{"compound": "GaMg2AgSe4", "space_group": "I-42m", "method": "HSE06", "theoretical min. direct gap [eV]": 2.49}
{"compound": "La2YNi2", "space_group": "Cmmm", "method": "r²SCAN", "optical reflectivity R at 450 nm [%]": 59, "optical reflectivity R at 550 nm [%]": 58, "optical reflectivity R at 633 nm [%]": 59, "optical reflectivity R at 650 nm [%]": 60}